First-principles data

crystal & space group & method & remark & result \\
\hline
La$_{3}$Si$_{2}$ & P4/mbm & BEEF-vdW & - & total magnetic moment 0.00 μB per formula unit \\
OsSiTe & Pmn2$_{1}$ & r2SCAN meta-GGA & - & net moment 0.00 μB/formula unit \\
CuNbO$_{4}$ & Imma & r2SCAN meta-GGA & - & total magnetic moment per formula unit 0.00 μ_B \\
RbKCo$_{2}$F$_{8}$ & Pmmn & PBE+U & - & total magnetic moment 0.00 μB per formula unit \\
W$_{2}$MnPtNi$_{2}$ & P4mm & HLE17 & not the ground state & magnetic moment per formula unit 4.01 μB \\
CdZnSn2Sb4 & P-42c & r2SCAN+rVV10 & - & magnetic moment 0.00 μB per formula unit \\
rhombohedral CrBr$_{3}$ & - & LDA (VWN) & - & net magnetic moment 3.0 μB per formula unit \\
rock-salt NpSb & - & PBEsol+SOC & - & magnetic moment 3.47 μB/formula unit \\
Heusler Pd$_{2}$HfGa & - & r2SCAN+rVV10 & - & total magnetic moment 0.00 μB/formula unit \\
Cs$_{2}$MgBr$_{4}$ & I4/mmm & r2SCAN meta-GGA & - & net moment 0.00 μB/formula unit \\
V2ReS4Se2 & P3m1 & optB88-vdW & another spin order may be lower & net moment per formula unit 1.51 μB \\
LuPdGa & Pnma & r2SCAN+rVV10 & - & total spin moment per formula unit 0.00 μB \\
A-type Nd$_{2}$O$_{3}$ & - & HSE06 hybrid DFT & 4f moments left out & net magnetic moment 0.00 μB per formula unit \\
YbZn$_{2}$As$_{2}$ & P$\bar{3}$m1 & r2SCAN meta-GGA & - & net moment per formula unit 0.00 μB \\
KB$_{2}$H$_{7}$ & C2 & GGA-PBE & - & magnetic moment per formula unit 0.00 μB \\
Cs4SrCo3F12 & P1 & r2SCAN meta-GGA & another spin order may be lower & total magnetic moment 3.0 μB/formula unit \\
La2MgZn & Fm-3m & r2SCAN meta-GGA & - & total magnetic moment per formula unit 0.00 μ_B \\
EuInCdSb$_{2}$ & P3m1 & r2SCAN meta-GGA & another spin order may be lower & total magnetic moment 6.97 μB/formula unit \\
CuCrSnSe$_{4}$ & Imma & r2SCAN meta-GGA & - & total magnetic moment per formula unit 0.00 μ_B \\
Fr$_{3}$Co$_{2}$Cl$_{8}$ & R$\bar{3}$m & r2SCAN+U+rVV10 & - & magnetic moment 0.00 μB/formula unit \\
TiNbO4 & P-4m2 & GGA-PBEsol & another spin order may be lower & total magnetic moment 0.90 μB per formula unit \\
TiVO$_{4}$ & C222$_{1}$ & r2SCAN+U+rVV10 & - & magnetic moment 1.00 μB per formula unit \\
YNi$_{2}$ & P6$_{3}$/mmc & r2SCAN meta-GGA & - & total magnetic moment per formula unit 0.00 μ_B \\
LaAgNb$_{4}$O$_{12}$ & P2 & GGA-PBEsol & - & net magnetic moment 0.00 μB per formula unit \\
MgZnSiO$_{4}$ & Pnma & r2SCAN meta-GGA & - & magnetic moment per formula unit 0.00 μB \\
Mg2Pt3O8 & P63mc & HSE06 hybrid DFT & - & magnetic moment 0.00 μB/formula unit \\
Cs$_{2}$LiAgCl$_{6}$ & I4/mmm & r2SCAN+rVV10 & - & magnetic moment 0.00 μB per formula unit \\
K$_{2}$Mn$_{2}$VS$_{4}$ & Ibam & r2SCAN+rVV10 & - & net moment per formula unit 0.00 μB \\
Ca$_{4}$Sb$_{2}$O$_{9}$ & P$\bar{3}$c1 & r2SCAN meta-GGA & - & total magnetic moment per formula unit 0.00 μB \\
NaEuTlSn & F$\bar{4}$3m & r2SCAN meta-GGA & - & magnetic moment 0.00 μB per formula unit \\
LiBaTaS4 & I-4 & r2SCAN meta-GGA & - & magnetic moment 0.00 μB per formula unit \\
C15 LaRu$_{2}$ & Fd$\bar{3}$m & r2SCAN meta-GGA & the magnetic order is undecided & net moment 0.00 μB/formula unit \\